Calculations on Sc3HfCo4 (Pmmm) (+0.75% biaxial strain in the (001) plane) with PBEsol+DMFT yield a Sommerfeld coefficient γ of 23.312 mJ/(mol K²).

With r2SCAN, we obtain for Hf4NiGa (P4/mcc, #124) a ΔE_hull of 26 meV per atom, an E_coh per atom of 5.87 eV per atom, a DOS at the Fermi level of 0.92 per eV per atom, a bare linear specific-heat coefficient γb of 13.08 mJ/(mol K²), a calculated density of 12.45 g/cm3 and an E_form (SOC) of -0.380 eV per atom.

Calculations on Zr3Sc5Fe2Co6 (C2, #5) with PBEsol+DMFT yield a Sommerfeld coefficient γ of 53.02 mJ/(mol K²).

Calculations on ordered ZnTe0.25Se0.75 (R3m, #160) with r²SCAN+rVV10 yield a 300 K volume of 24.00 A^3/atom, a theoretical density at a temperature of 300 K of 5.41 g/cm3, a bulk modulus K0 in the static approximation of 63 GPa, a bulk modulus (0 K) of 62 GPa, a bulk modulus (300 K) of 61 GPa and a Cp(300 K) of 47.8 J/(mol K).

With r2SCAN, we obtain for Ti3Fe8Ge (R3m, #160) a ΔE_hull of 91 meV per atom, an E_coh per atom of 4.76 eV per atom, a DOS at the Fermi level of 0.54 per eV per atom, a bare linear specific-heat coefficient γb of 15.4 mJ/(mol K²) and a calculated density of 6.97 g/cm3.

Calculations on Sr2AgBi2 (C2/m, #12) with r²SCAN+rVV10 yield a ΔE_hull of 71 meV per atom, an E_coh per atom of 3.20 eV per atom, a DOS at the Fermi level of 0.14 per eV per atom, a bare linear specific-heat coefficient γb of 1.65 mJ/(mol K²), a calculated density of 7.28 g/cm3 and an E_form (SOC) of -0.752 eV per atom.

With r2SCAN, we obtain for Hf2(CN2)N2 (P-3m1, #164) an entropy of lattice vibrations at 50 K of 9.8 J/(mol K), an entropy of lattice vibrations at 100 K of 35.7 J/(mol K), an entropy of lattice vibrations at 200 K of 88.2 J/(mol K), an entropy of lattice vibrations at 298 K of 130.9 J/(mol K), an entropy of lattice vibrations at 600 K of 226.1 J/(mol K) and an entropy of lattice vibrations at 1000 K of 305.9 J/(mol K).

With r²SCAN+rVV10, we obtain for K2LiCdCl5 (Cmc21) an entropy of lattice vibrations at 50 K of 45.9 J/(mol K), an entropy of lattice vibrations at 100 K of 127.8 J/(mol K), an entropy of lattice vibrations at 200 K of 251.1 J/(mol K), an entropy of lattice vibrations at 298 K of 333.9 J/(mol K), an entropy of lattice vibrations at 600 K of 486.0 J/(mol K) and an entropy of lattice vibrations at 1000 K of 599.4 J/(mol K).

Calculations on tetragonal palladium oxide (PdO) with PBEsol yield a standard entropy at 298.15 K of 40.88 J/(mol K). Experimentally, it has a standard entropy of 9.4 cal/(mol K) (298 K).

With r2SCAN, we obtain for Sc6Ru5Sb (Immm, #71) a ΔE_hull of 0.0 meV per atom, an E_coh per atom of 5.50 eV per atom, a DOS at the Fermi level of 0.33 per eV per atom, a bare linear specific-heat coefficient γb of 9.2 mJ/(mol K²), a calculated density of 7.22 g/cm3 and an E_form (SOC) of -0.652 eV per atom.

With PBEsol+DMFT, we obtain for a (001)-oriented ScNbGe surface (I4/mmm, #139) (22.2-Å-thick slab) a Sommerfeld coefficient γ of 8.418 mJ/(mol K²).

With PBEsol+DMFT, we obtain for Ba3CaRu2S9 (P-3m1, #164) a Sommerfeld coefficient γ of 30.77 mJ/(mol K²).